Simulation summary

Within hybrid DFT (HSE06), monoclinic TaZr2MnO8 (space group C2/m, #12) is found to have a computed bandgap energy of 2.7 eV.

rhombohedral Sr6CdZrB6O18 (space group R-3, #148) was studied in hybrid DFT (HSE06), where its computed bandgap energy equals 5.9 eV.

tetragonal Ga2Co2ZrHfMg2 (space group P-4m2, #115) (on the lattice of Mg2HfZrRh2Ga2) was studied in BLYP, where its computed bandgap energy equals 0.0 eV.

orthorhombic PbSr2Li4Ge (space group Pmm2, #25) was studied in hybrid DFT (HSE06), where its computed bandgap energy equals 0.0 eV.

AgCdTeI (space group P3m1) was studied in QSGW, where its computed bandgap energy equals 2.6 eV.

monoclinic SnIn2HgI4 (space group C2/m, #12) was studied in hybrid DFT (HSE06), where its computed bandgap energy equals 1.3 eV.

rhombohedral InPS2 (space group R-3m, #166) was studied in hybrid DFT (HSE06), where its computed bandgap energy equals 0.0 eV.

Within r2SCAN+rVV10, monoclinic DyLiRb2Cl6 (space group P2_1/c, #14) (remark: 4f levels left out) is found to have a computed bandgap energy of 5.7 eV.

Within hybrid DFT (HSE06), rhombohedral GaIn2Y2N5 (space group R-3m, #166) is found to have a computed bandgap energy of 2.3 eV.

Within hybrid DFT (HSE06), rhombohedral PdNi2Co (space group R-3m, #166) is found to have a computed bandgap energy of 0.0 eV.

Within hybrid DFT (HSE06), triclinic ScPSe3S (space group P-1, #2) is found to have a computed bandgap energy of 1.9 eV.

Within DFT (r2SCAN), monoclinic CeS2H2Cl (space group P2_1/m, #11) is found to have a computed bandgap energy of 1.0 eV.

Within hybrid DFT (HSE06), monoclinic Ir2InO6 (space group P2_1/m, #11) is found to have a computed bandgap energy of 0.6 eV.

Within HSE06+D3, monoclinic C5H8NO3PSe (space group P2_1/c, #14) is found to have a computed bandgap energy of 3.2 eV.

Within DFT (r2SCAN), Cu2Ag5 (space group C2/m) is found to have a computed bandgap energy of 0.0 eV.

tetragonal PtSr2H4 (space group I4/mmm, #139) was studied in WC, where its computed bandgap energy equals 1.0 eV.